- Bi2Sn3Te6 in R-3m: r²SCAN+U volume of the conventional unit cell (hexagonal axes, 33 atoms) 1130 Å³